[DFT (PBE)] monoclinic Na3MnCrS5 [C2/m]: magnetic moment = 0.00 μB per formula unit
[DFT (r2SCAN)] monoclinic CoPdGe2 [P21/m]: total magnetic moment = 0.00 μB per formula unit
[r²SCAN+rVV10] Sc6Cu2O [P21/c]: total magnetic moment = 0.00 μB per formula unit
[DFT (r2SCAN)] rhombohedral Mg4Pt2Ag [R-3m]: magnetic moment per formula unit = 0.00 μB
[r²SCAN+rVV10] tetragonal Hg2BeF6 [I-42m]: total magnetization = 0.00 μB per formula unit
[hybrid DFT (HSE06)] tetragonal Na3PaO4 [I4/mmm]: magnetic moment = 0.00 μB per formula unit
[hybrid DFT (HSE06)] triclinic Cs2Ni2As2O3(AsO4)2 [P1]: total magnetic moment = 0.00 μB per formula unit
[DFT (r2SCAN)] CaSc2Au3 [P4/mmm]: magnetic moment per formula unit = 0.00 μB
[DFT (r2SCAN)] Tl2Pt2O7 pyrochlore: magnetic moment = 0.00 μB/formula unit
[DFT (r2SCAN)] tetragonal Ni3BeGa2 [P4/mmm]: total magnetic moment per formula unit = 0.00 μB
[DFT-LDA] tetragonal CoNi4 [I4/m]: net magnetic moment = 4.01 μB per formula unit
[hybrid DFT (HSE06)] tetragonal FeGa2Se4 [I-42m] (remark: other calculations of this phase find no net moment): total spin moment per formula unit = 4.00 μB
[r²SCAN+U] Na4Ni3Sb2O10 [C2/m] (remark: the magnetic order is undecided): total magnetic moment = 6.00 μB/formula unit
[DFT (r2SCAN)] tetragonal Sr5Ga2Sn [I4/mcm]: magnetic moment = 1.32 μB/formula unit
[DFT (r2SCAN)] monoclinic K2InCr2VS8 [C2/m] (remark: the magnetic order is undecided): total spin moment per formula unit = 6.00 μB
[vdW-DF-cx] trigonal AgCo [P3m1] (remark: another spin order may be lower): net moment per formula unit = 1.63 μB
[DFT (r2SCAN)] RbNi(SeH)Se [P21/m]: total magnetic moment per formula unit = 0.00 μB
[r²SCAN+U] triclinic BaNiInO4 [P-1]: total magnetic moment = 0.00 μB per formula unit
[revTPSS] rhodochrosite (MnCO3) (remark: in its own antiferromagnetic order): total magnetization = 0.00 μB per formula unit
[DFT (r2SCAN)] hexagonal Ni3Fe [P63/mmc]: net magnetic moment per f.u. = 5.25 μ_B
[r²SCAN+rVV10] tetragonal YNiBC [P4/nmm]: magnetic moment = 0.00 μB per formula unit
[r²SCAN+rVV10] monoclinic Rb3PuCl7 [Cm]: magnetic moment = 4.00 μB per formula unit
[DFT (PBE)] hexagonal LaZnSi [P63/mmc]: total spin moment = 0.00 μB/formula unit
[DFT (r2SCAN)] tetragonal Hf3GeO8 [I-42m]: total magnetization = 0.00 μB per formula unit